First-principles data

Q: What does r²SCAN give for CeAuZn (space group Pnma, no. 62)?
A: The elastic stiffness constant C11 is 74.7 GPa, the elastic stiffness constant C12 is 54.3 GPa, the elastic stiffness constant C13 is 55.6 GPa, the elastic stiffness constant C22 is 140 GPa, the elastic stiffness constant C23 is 72.5 GPa and the elastic stiffness constant C33 is 122 GPa.

Task: estimate the r²SCAN result for BaCoN3 (space group C2/m, no. 12).
Answer: elastic stiffness constant C44 6.9 GPa, elastic stiffness constant C55 14.2 GPa, elastic stiffness constant C66 6.2 GPa, elastic stiffness constant C15 -2.9 GPa, elastic stiffness constant C25 -1.1 GPa and elastic stiffness constant C35 2.9 GPa